[DFT (PBEsol)] gamma-trisilicon tetranitride: unit cell volume (56 atoms) = 464.9 Å³